Simulation summary

triclinic Bi8In3IrTa4O27S [P1]; HSE06 hybrid DFT; unit-cell volume: 637.1 Å³; number of formula units Z: 1; volume per atom: 14.48 Å³